Computed values

Fe-Rh-Cu-In compound FeRh4CuIn2 in P4/mmm | r²SCAN | average Bader volume per Fe atom 10.8 Å3 | average Bader volume per Rh atom 17.0 Å3 | average Bader volume per Cu atom 11.6 Å3 | average Bader volume per In atom 13.9 Å3
titanium disulfide in P63mc | HSE06+SOC | Seebeck coefficient along a at zero doping and T = 600 K 199 μV/K | Seebeck coefficient along a at zero doping and T = 900 K 117 μV/K | undoped c-axis Seebeck coefficient at 600 K 518 μV/K
Hg2TeO4 in C2/c | r²SCAN+rVV10 | CB effective mass mn* within the layers 0.43 mₑ | conduction-band density-of-states effective mass 0.84 mₑ | effective density of states for electrons at T = 300 K 1.9e+19 cm^-3 | energy separation to the next conduction band 1.40 eV | effective mass (holes) 1.3 mₑ | hole mass mh along the layers 2.5 mₑ
KRhF4 in C2/c | r²SCAN shifted to the HSE06 gap | lowest photon energy with direct absorption coefficient α_dir ≥ 1 μm⁻¹ 3.29 eV | calculated absorption onset relative to the band gap 0.09 eV | lowest photon energy with direct absorption coefficient α_dir ≥ 10 μm⁻¹ 3.89 eV | direct optical absorption coefficient α at λ = 589 nm 0.00 per μm | maximum theoretical PV efficiency for a 0.5-micrometer-thick absorber (direct absorption only) 2.3 %
La-In compound LaIn5 in Immm | r²SCAN | La 5d partial density of states at the Fermi level per eV per La atom 0.57 | La 4f partial density of states at the Fermi level per eV per La atom 0.14 | In 5s partial density of states at the Fermi level per eV per In atom 0.086 | In 5p partial density of states at the Fermi level per eV per In atom 0.28
MgScGaS4 in Pnma, Ga 2p3/2 core level | HSE | binding energy below the valence band edge 1113.25 eV
CaCuAl4 in Cmcm, (010) surface | r²SCAN+rVV10 | E_vac − EF 4.08 eV
C5H4CoNO3P in P21/c | r²SCAN+rVV10 | avg. Bader charge (N) -1.36 e | avg. Bader charge (H) 0.11 e | avg. Bader charge (Co) 1.38 e | avg. Bader charge (C) 0.07 e | avg. Bader charge (P) 3.71 e | avg. Bader charge (O) -1.51 e
Li2Ba3PaO6 (lithium barium protactinium oxide) in P-3m1 | r²SCAN | zz component of the Li electric-field-gradient tensor in its principal axis system 0.36 ×10²¹ V/m² | Li quadrupolar asymmetry parameter ηQ 0.00 | Li quadrupolar coupling constant CQ (absolute value) 0.348 MHz | highest nuclear quadrupole resonance frequency of lithium 0.174 MHz | zz component of the O electric-field-gradient tensor in its principal axis system -2.79 ×10²¹ V/m² | O quadrupolar asymmetry parameter ηQ 0.09
CoNi8 in I4/mmm | r²SCAN | avg. Bader charge (Co) 0.23 e | avg. Bader charge (Ni) -0.03 e
K(O2)F2 in C2/m | r²SCAN+rVV10 | O quadrupolar coupling constant CQ (absolute value) 8.54 MHz | highest nuclear quadrupole resonance frequency of oxygen 2.43 MHz | zz component of the F electric-field-gradient tensor in its principal axis system 11.6 ×10²¹ V/m² | F quadrupolar asymmetry parameter ηQ 0.08
Sr-Ni-Cu-Sn compound Sr2Ni3CuSn4 in P-4m2 | r²SCAN | imaginary part of the interband dielectric function at 3 eV 8.0 | imaginary part of the interband dielectric function at 5 eV 6.1
YInGaAlAs4 in Pm | DFT-LDA | enthalpy of formation -0.43 eV atom⁻¹
Al3In2P2As3 in Cm, neutral Al vacancy defect (next to 2 As and 2 P), 30-atom supercell, referenced to the pure elements | DFT-LDA (remark: doubtful: it includes the strain energy of another functional's geometry) | formation enthalpy 4.48 eV
FeW(PO4)2 in P21/m | r²SCAN+U | ΔE_hull 54 meV/atom | density ρ 4.95 g/cc
YCoGa3 in Pnma | r²SCAN | first-neighbor distance r(Co–Ga) 2.34 Å | first-neighbor distance r(Y–Ga) 2.95 Å